Simulation summary

According to r2SCAN, V6NiPd (Pm-3) has a magnetization M of 0.00 μB/atom.

According to PBEsol, the (010) face of MnOF2 (P21/c) (4.9 Å film) has a magnetization M of 1.00 μB/atom.

According to r2SCAN, MgTiSiO5 (Cc) (at 600 K) has a lattice thermal conductivity along the a axis within a single 100 nm grain of 2.3 W m-1 K-1, a lattice thermal conductivity κL of an individual 100 nm crystallite along the b axis of 2.9 W m-1 K-1 and a c-axis κph within one 100 nm crystallite of 2.5 W m-1 K-1.

According to r2SCAN+U, Ni8AlGe7Te8O48 (P312) has a theoretical density of 6.11 g cm⁻³, an E_hull (compound itself excluded from the hull) of 37 meV/atom and a D(EF) of 0.17 per eV per atom.